{"compound": "Rb3AgPd2F9", "space_group": "#164", "method": "r2SCAN", "⟨V_Bader⟩(Rb) [Å³]": 24.3, "⟨V_Bader⟩(Ag) [Å³]": 15.3, "⟨V_Bader⟩(Pd) [Å³]": 13.5, "⟨V_Bader⟩(F) [Å³]": 14.1}
{"compound": "LiLuO2", "space_group": "#62", "method": "DD-RSH-CAM with spin-orbit coupling", "calculated DD-RSH-CAM minimum direct gap minus fundamental gap [eV]": 0.00}
{"compound": "CsCl-type LuPd", "space_group": "#221", "method": "BEEF-vdW, with its ensemble's spread", "ΔEf [eV atom⁻¹]": -0.90}
{"compound": "Zn3InGaO6", "space_group": "#160", "system": "silicon substitutional on gallium", "method": "HSE06", "(+1/0) charge transition level above the VBM [eV]": 2.77, "(+1/0) charge transition level below the CBM [eV]": 0.03}
{"compound": "Sc2TiGa9", "space_group": "#123", "method": "r2SCAN", "electron occupation of the 3d subshell per scandium atom": 2.1, "mean energy of the filled scandium 3d states measured from the Fermi level [eV]": -2.37, "electron occupation of the 3d subshell per titanium atom": 3.0, "mean energy of the filled titanium 3d states measured from the Fermi level [eV]": -2.08, "electron occupation of the 4s subshell per gallium atom": 1.1, "mean energy of the filled gallium 4s states measured from the Fermi level [eV]": -6.62}
{"compound": "Ca3Fe2N4", "space_group": "Imm2", "method": "r2SCAN and HSE06", "remark": "signs depend on the cell's orientation", "piezoelectric coefficient e15 [C/m²]": 0.27, "piezoelectric coefficient e24 [C/m²]": -0.24, "piezoelectric coefficient e31 [C/m²]": 0.63, "piezoelectric coefficient e32 [C/m²]": -1.09, "piezoelectric coefficient e33 [C/m²]": 0.23}
{"compound": "ThAsTe", "space_group": "#129", "method": "r2SCAN+rVV10", "⟨V_Bader⟩(Th) [Å³]": 22.2, "⟨V_Bader⟩(As) [Å³]": 24.5, "⟨V_Bader⟩(Te) [Å³]": 35.2}
{"compound": "RbOsF6", "space_group": "#166", "method": "HSE06", "calculated band gap [eV]": 3.66}
{"compound": "YRuIr2B", "space_group": "#123", "method": "r2SCAN", "real dielectric function ε1(633 nm)": 14, "imaginary part of the relative permittivity at 633 nm": 15}
{"compound": "NiPtF2", "space_group": "#166", "method": "r2SCAN+U+rVV10", "remark": "elastically unstable", "crystal density [g/cm3]": 8.47}
{"compound": "stillwellite-type PrGeBO5", "space_group": "#144", "method": "r2SCAN", "mean phonon frequency ⟨ω⟩ for Pr atoms [cm-1]": 135, "mean phonon frequency ⟨ω⟩ for Ge atoms [cm-1]": 308, "mean phonon frequency ⟨ω⟩ for B atoms [cm-1]": 822, "mean phonon frequency ⟨ω⟩ for O atoms [cm-1]": 500}
{"compound": "ScZrN", "space_group": "#156", "method": "r2SCAN", "electronic density of states at the Fermi level N(EF) [per eV per atom]": 0.53}